Calculated properties

Calculations on InMnYTe₃ (space group Cmcm) with r2SCAN+rVV10 yield a mean electron mass of 1.30 m_e.
Calculations on a (010) film of MoCr (about 11 Å thick ({110} on the underlying cubic axes)) with SOGGA yield a work function of 4.6 eV.